Simulation summary

Calculations on iron niobium germanide (Fe2NbGe) in Fm-3m with r2SCAN yield a bulk modulus of 175 GPa.
Calculations on a Mg-on-In substitution in ordered In0.5Ga0.5N in I-42d (reservoirs: phases into which the host would decompose) with r²SCAN with HSE06 band edges yield an energy of defect formation with the Fermi level at the gap centre of 1.08 eV.
With r²SCAN+rVV10, we obtain for 4H-SnSe2 (300 K) a κ-weighted median phonon group velocity for transport along the most conductive direction of 2.0 km/s and a τ_median of heat carriers along the axis of largest κ of 10 ps.
With HSE06, we obtain for an As-on-Si substitution paired with an O monovacancy in α-quartz SiO2 in P3_221 (remark: As_Si–v_O(+3) may not be converged; the host may rearrange around As_Si–v_O(+2); As_Si–v_O(+2) may not be converged; at or just beyond a band edge in HSE06) a triple donor level (+3/+2) above E_v of -0.27 eV and a triple donor level (+3/+2) below E_c of 8.05 eV.
Calculations on a small electron polaron in ordered Hg0.5Cd0.25Zn0.25S in I-42m with r2SCAN (remark: no self-trapped carrier was found) yield a stabilisation energy of the self-trapped state of 0.00 eV.
With HSE06, we obtain for Bi2O2Se in I4/mmm (shear strain of +1.5% between the [001] and [110] directions) a lowest zone-center optical phonon frequency (negative if imaginary) of 22.04 cm-1.
With r²SCAN+D3(BJ), we obtain for Rb4BeAs2 in R-3m (on the lattice of Cs4BeAs2) a calculated E_gap of 0.84 eV.
Calculations on MgSb4Te7 in P-3m1 with r²SCAN+rVV10 yield a splitting of the top two valence bands of 0.26 eV.
With r²SCAN + SOC, we obtain for MnSiB2O6 in R-3 a magnetic anisotropy energy density of 0.019 MJ/m³.
Calculations on yttrium tantalum iridium germanide (Y2TaIr4Ge3) in P-4m2 with r2SCAN yield a ρλ product along the least favorable axis of 68.6 ×10⁻¹⁶ Ω m².
With PBEsol, we obtain for titanium tungsten boride (TiW3B4) in Pmm2 an atomic volume of 10.2 Å³ per atom.
Calculations on CdMn2Br6 in C2/m with r²SCAN+U+rVV10 yield a ΔH_f of -1.19 eV atom⁻¹.
Calculations on Mg4AuSn in R-3m with r2SCAN yield an EFG tensor eigenvalue V_zz for Sn of 12.2 ×10²¹ V/m² and a (V_xx − V_yy)/V_zz at the Sn site of 0.00.
With HSE06, we obtain for Ga in place of Si at the interface of CoSi2(110) on Si(110) (1.59×10¹⁴ per cm²) (remark: the contact is strongly strained; the reference site may not be converged; an idealized interface; the same calculation in r2SCAN failed its lab check) an interfacial segregation energy (Si bulk reference) of -0.88 eV, a ΔE_seg (CoSi2 bulk → interface) of -0.62 eV and an E(impurity in CoSi2) − E(impurity in Si) of -0.26 eV.
Calculations on Ge(110) on MgSiAs2(110), lattice match 3 with r²SCAN+rVV10 (remark: this method missed its lab check) yield a VBO (film relative to the substrate) of 1.03 eV and a CBO (film relative to the substrate) of -0.05 eV.
Calculations on the (110) face of Ti-Ta-In compound TiTaIn2 in P4/mmm (8.3 Å thick) with PBEsol yield a surface energy σ of 1.47 J/m².